With r2SCAN+rVV10, we obtain for lithium aluminate in Pnma a rigidity modulus of 144 GPa and an E of 344 GPa. Calculations on S8O in Pca21 with r2SCAN+rVV10 shifted to the HSE06 gap yield a zero-frequency electronic refractive index of 2.30, an electronic part of the relative permittivity (ε_el) of 5.27, a real part of the complex refractive index at 589 nm of 2.43, a long-wavelength Δn of 0.314, a birefringence Δn at 589 nm of 0.399 and an Abbe's number of 12. Calculations on MgSi2B12 in Pnma (at 600 K) with r²SCAN yield a lattice heat conductivity of 9.8 W m-1 K-1, a lattice thermal conductivity κ_l in the absence of isotopic disorder of 10 W m-1 K-1, a κ_L at 100 nm grain size of 6.3 W m-1 K-1, a lattice thermal diffusivity α_L of 2.7 mm²/s, a C_V/V of 3.62 MJ/(m³ K) and a heat-capacity-weighted anharmonic linewidth (% of frequency) of 1.5. Calculations on amorphous Ti89Ta11 oxide with r2SCAN+rVV10 (remark: a learned potential made the glass) yield a ρ of 4.495 g/cm3, an E of 119.857 GPa, a mean number of nearest neighbours around a cation of 5.655, an average bond length of 1.944 Å and a formation energy of -3.255 eV atom⁻¹. Calculations on CsCl-type ScRu with r²SCAN yield a spectral position of the reflectivity minimum of 650 nm and a minimum reflectance of the dip of 27 %. Calculations on LaYCu2S4 in P-3m1 (-0.75% biaxial strain in the (11-20) plane) with GGA-PBEsol yield a mean electronic dielectric constant ε_∞ of 5.753 and a static refractive index n(0) averaged over directions of 2.398. With r²SCAN, we obtain for SrRu2C2 in Fddd a B_0 of 194 GPa. With r²SCAN, we obtain for MgMnSe2 in P-4m2 a B_0 of 51 GPa. With HSE06, we obtain for strontium hexafluorogermanate in R-3m a calculated band gap E_g of 8.33 eV. Calculations on andalusite-type Al2GeO5 with G0W0@r2SCAN, with spin-orbit coupling where it matters, at 300 K yield a hole DOS effective mass (G0W0) of 3.71 m0. Calculations on β-CsBiS2(001) surface (slab thickness = 3.6 Å) with HSE12s yield a VBM depth below vacuum of 4.87 eV. With r²SCAN, we obtain for barium cyanamide in R-3m a formation enthalpy of -0.93 eV atom⁻¹. As measured, BaCN2 (phase not stated) has a formation enthalpy of -63.8 kcal/mol (298 K). Calculations on HfMoGe in Pnma (+1.5% biaxial strain in the (100) plane) with r²SCAN yield a frequency of the lowest Γ-point optical mode (negative values denote imaginary frequencies) of 81.57 cm^-1. Calculations on HgAl2Se4 in P-42m with GGA-PBEsol yield a calculated band gap E_g of 1.04 eV. Calculations on antiperovskite SnY3C with r²SCAN yield a mass density of 5.654 g/cm3, a ⟨d_NN⟩ of 2.646 Å, an a-axis length of 4.887 Å and an average nearest-neighbor distance at the 12-coordinate Sn site of 3.456 Å. Calculations on Cd3SeF4 in Cc with r²SCAN yield a m_e* (12° from [100]) of 0.29 m0 and an electron mass transverse to that direction of 0.28 m0. With r²SCAN, we obtain for Mg2Pd5GaSi2 in P4/mbm an imaginary dielectric function ε_2 (interband only) at 3 eV of 8.0 and an imaginary dielectric function ε_2 (interband only) at 5 eV of 6.5. With r²SCAN, we obtain for PtAu3 in C2/m (+2.4% equibiaxial strain in (001), other strain components zero) a frequency of the lowest Γ-point optical mode (negative values denote imaginary frequencies) of 48.36 cm^-1. Calculations on MoAl12 in Im-3 with r2SCAN with the coupling to phonons yield a Sommerfeld constant from r2SCAN with any spin-orbit coupling correction included of 10.10 mJ/(mol K²). Calculations on LiBa2AlGe2 in Ibam with r2SCAN+rVV10 yield a magnetic moment of 0.00 Bohr magnetons per atom. Calculations on Zr5Co2Rh in I4/mcm with r²SCAN yield an average net Bader charge per Zr atom of 1.19 e, an average net Bader charge per Co atom of -1.73 e and an average net Bader charge per Rh atom of -2.51 e. With HSE06+SOC, we obtain for La2Te2S in Cmc21 an undoped electrical conductivity over relaxation time along the a axis at 900 K of 0.00034 ×10¹⁸ per Ω m s, a σ_b/τ (undoped, 900 K) of 0.00012 ×10¹⁸ per Ω m s and an undoped conductivity σ along lattice vector c divided by scattering time τ at 900 K of 0.00016 ×10¹⁸ per Ω m s. With r²SCAN, we obtain for YRhSi in P4/nmm an unscreened plasma frequency of 3.26 eV, a square root of the mean-square Fermi velocity of 4.30 ×10⁵ m/s, a resistivity–mean free path product (ρλ) of 21.0 ×10⁻¹⁶ Ω m², a minimum plasma frequency of 3.03 eV, a maximum plasma frequency of 3.37 eV and a figure of merit ρλ along the optimal transport axis of 19.0 ×10⁻¹⁶ Ω m². Calculations on Ir2MnSi in I4/mmm with r²SCAN yield a calculated band gap E_g of 0.00 eV. With DD-RSH-CAM, we obtain for MgHg2Te3 in Cm a calculated band gap E_g of 1.07 eV. Calculations on LiGaSSe in I212121 with r2SCANh yield a calculated minimum direct band gap of 3.787 eV. Calculations on spinel MnSc2Se4 with r2SCAN and PBEsol+U yield a wavenumber ν̃ of the most intense IR line of 188 cm^-1, an integrated intensity of the strongest infrared absorption band of 1681 km/mol, a sum of infrared (IR) band intensities of 3133 km/mol and a highest polar longitudinal optical phonon frequency of 298 cm^-1. With MACE-MPA-0 (machine-learned potential), we obtain for Hf2Ti2O in P4/mmm (fixed Hf2Zr2O cell) a frequency of the lowest Γ-point optical mode (negative values denote imaginary frequencies) of -55.52 cm^-1. With r2SCAN+rVV10, we obtain for Ba2Hf3S8 in C2/m an rms atomic displacement of barium per Cartesian direction at 0 K of 0.041 Å, an rms atomic displacement of hafnium per Cartesian direction at 0 K of 0.035 Å and an rms atomic displacement of sulfur per Cartesian direction at 0 K of 0.053 Å. With r²SCAN, we obtain for Ca2LaCu6 in Imma a B_0 of 64 GPa. Calculations on an oxygen interstitial in BaSn2O3 in C2/c with r2SCAN with HSE06 band edges (remark: further charges may be stable) yield a photoluminescence linewidth at 300 K for recombination of a valence-band hole with the defect in charge state -2 of 0.40 eV. Calculations on Co3PtNi2 in I41/amd with LDA+SOC yield an electronic DOS in a window of about ±0.4 eV centered on the Fermi energy of 1.299 states/eV per atom, a highest spin moment of any atom of 1.640 μB and a maximum absolute local orbital moment of 0.073 μB.